La2BiI2 [P-3m1] / rev-vdW-DF2 / cell volume (Z = 1): 198.9 Å³
CsO3Br [R3m] / DFT-PBEsol / cell volume (hexagonal axes): 294.8 Å³ / number of atoms in the cell: 15
MnRh2Si [Fm-3m, #225] / DFT-PBEsol / cell volume: 206.7 Å³ / number of atoms in the cell: 16
hcp K / DFT-r2SCAN / cell volume: 152.7 Å³ / number of atoms in the cell: 2 / volume per atom: 76.33 Å³
PtAsSe [P213, #198] / r2SCAN+rVV10 / cell volume (Z = 4): 228.7 Å³ / volume per atom: 19.06 Å³
CoSn4 [P3121, #152] / DFT-r2SCAN / cell volume: 333.4 Å³ / number of atoms in the cell: 15
Mo3O7F2 [Amm2, #38] / DFT-r2SCAN / cell volume (48 atoms): 674.4 Å³
WIr2Al [P4/mmm] / DFT-r2SCAN / cell volume (Z = 1): 56.54 Å³
Ge2SiC [P3m1, #156] / SevenNet-l3i5 (machine-learned potential) (remark: doubtful: it relaxed to a cell whose proportions differ from the given one's by over 8%) / cell volume (4 atoms): 65.43 Å³
Cd2AlNO2 [Cmc21, #36] / DFT-PBEsol / cell volume (24 atoms): 329.8 Å³
VZr2Se6 [P-31m] / r2SCAN+D3(BJ) / cell volume (9 atoms): 214.1 Å³
Hf3Zr4Sc5Co2Bi4 [Amm2, #38] / DFT-HSE06 / cell volume (36 atoms): 783.6 Å³